Simulation summary

According to DFT-r2SCAN, Mg3S4 (P-3m1) has an atomic volume of 19 Å³ per atom.
According to r2SCAN+SOC, Al2GeS (I-42d) has an intrinsic S at T = 900 K (DOS scattering model) of -808 uV/K.
According to r2SCAN shifted to the HSE06 gap, Sr2ErCu2GaO7 (Ima2) (remark: 4f levels left out) has a direct optical absorption onset E_onset at 1 μm⁻¹ of 3.55 eV, a computed absorption onset energy minus bandgap of 0.74 eV, a direct optical absorption onset E_onset at 10 μm⁻¹ of 3.58 eV, a direct optical absorption coefficient α at λ = 589 nm of 0.00 per μm and a theoretical maximum power conversion efficiency of a 0.5 μm thick solar cell from direct absorption of 0.8 %.
According to r2SCAN+SOC, CB electrons in Y6NiBr10 (P-1) (remark: The undoped crystal's own electrons and holes change the coefficient by 10 μV/K or more up to 10¹⁸ per cm³ at 600 K and up to 10¹⁹ at 900 K, and the second set's often at heavier doping and lower temperature too. Those values hang on the gap, and on giving electrons and holes the same relaxation time. r2SCAN usually makes a gap too narrow. HSE06 gives these bands a gap of 0.86 eV) has a peak thermoelectric power factor per relaxation time at 300 K of 12 ×10¹⁰ W/(m K² s), a peak thermoelectric power factor per relaxation time at 600 K of 25 ×10¹⁰ W/(m K² s) and a peak thermoelectric power factor per relaxation time at 900 K of 31 ×10¹⁰ W/(m K² s).
At the r2SCAN+SOC level, CB electrons in MgPt3O6 (Cmmm) (remark: The undoped crystal's own electrons and holes change the coefficient by 10 μV/K or more up to 10²⁰ per cm³ at 600 K and up to 10²⁰ at 900 K, and the second set's often at heavier doping and lower temperature too. Those values, of which some even have their sign reversed, hang on the gap, and on giving electrons and holes the same relaxation time. r2SCAN usually makes a gap too narrow. HSE06 gives these bands a gap of 1.21 eV) shows a peak thermoelectric power factor per relaxation time at 300 K of 20 ×10¹⁰ W/(m K² s), a peak thermoelectric power factor per relaxation time at 600 K of 36 ×10¹⁰ W/(m K² s) and a peak thermoelectric power factor per relaxation time at 900 K of 45 ×10¹⁰ W/(m K² s).
According to PET-OMAD-S (machine-learned potential), Sr2Li2BiSbTe6 (P-1) (2/2 superlattice) has an atomic volume of 31 Å³ per atom.
According to DFT-r2SCAN, the (010) facet of CaAu (Cmcm) (Ca termination above Au) has a directionally averaged tensile surface stress of 0.6 N/m.
At the DFT-r2SCAN level, CsTlCu2Br3Cl (P1) ((001) biaxial strain, ε_∥ = +2.4%, ε_⊥ = 0) shows a min. optical phonon freq. at Γ (imag. as negative) of 19.82 1/cm, a direction-averaged optical dielectric constant of 3.269 and an orientationally averaged refractive index in the long-wavelength limit of 1.808.
At the r2SCAN+D4 level, YCI (C2/m) shows an energy relative to the most stable decomposition products of -12 meV atom⁻¹.
At the DFT-PBEsol level, germanium at the silicon position in Ir3Si (I4/mcm) (12.5% Ge-doped) shows a density of states within about 0.4 eV of the Fermi energy of 0.589 states/eV per atom.
According to DFT-HSE06, RhPt2Cu (Cmmm) has a computed band gap of 0.0 eV.
At the DFT-r2SCAN level, La2CoAgGa (P21/m) shows a bulk modulus of 39 GPa.
According to DFT-HSE06, Zn8O2(BO3)3(OH)3 (R32) has a computed band gap of 4.4 eV.
At the r2SCAN+SOC level, p-type conduction in M'-type TbTaO4 shows a peak thermoelectric power factor per relaxation time at 300 K of 6.9 ×10¹⁰ W/(m K² s), a peak thermoelectric power factor per relaxation time at 600 K of 22 ×10¹⁰ W/(m K² s) and a peak thermoelectric power factor per relaxation time at 900 K of 33 ×10¹⁰ W/(m K² s).
At the DFT-r2SCAN level, RbCsAg2Au2P2 (C2) (remark: doubtful) shows a direction-averaged optical dielectric constant of 7.963 and an orientationally averaged refractive index in the long-wavelength limit of 2.822.
At the HSE06+BSE level, SrZnSi2O6 (R-3) shows a lowest direct exciton binding energy of 0.667 eV and a n(589 nm) with excitonic effects of 1.782.